Calculated properties

Hf$_{4}$MoPd in P4/mmm was studied in r²SCAN, where its orbital-resolved DOS at E$_{F}$ for Hf 5d (eV⁻¹ per Hf atom) equals 1.03, its orbital-resolved DOS at E$_{F}$ for Mo 4d (eV⁻¹ per Mo atom) equals 1.72 and its orbital-resolved DOS at E$_{F}$ for Pd 4d (eV⁻¹ per Pd atom) equals 0.18.
Within r²SCAN, CuGaS$_{2}$ in Pmn2$_{1}$ is found to have a formation energy from the elements of -0.63 eV per atom.
Within GGA-PBEsol, CaH$_{5}$KNa$_{2}$ in Immm is found to have a minimum optical phonon frequency ω$_{min}$ at the Γ point (imaginary modes negative) of -171.7 cm^-1, a mean electronic dielectric constant ε$_{∞}$ of 3.158 and a polarization-averaged long-wavelength refractive index of 1.777.
PdRuSb$_{2}$Ti$_{2}$ in I$\bar{4}$2d was studied in r²SCAN, where its static dielectric constant ε$_{0}$ equals 29.1.
Within r²SCAN, InLaPt in P$\bar{6}$2m is found to have a spectral position of the reflectivity minimum of 410 nm and a minimum reflectance of the dip of 40 %.
Within r2SCAN+rVV10, the rhombohedral CaPdF$_{6}$(01$\bar{1}$2)/hexagonal MoSe$_{2}$(0001) interface is found to have an interface separation energy of 0.283 J/m^2, a shortest interfacial contact distance of 2.77 Å and an interfacial dipole energy of 1.13 eV.
Mn$_{5}$Mo$_{2}$ in I4/mmm was studied in HSE, where its magnetization M equals 2.97 Bohr magnetons per atom.
η-N$_{2}$Ti$_{3}$ was studied in PET-MAD-S 1.6 (machine-learned potential), where its volume equals 11.2 Å3/atom.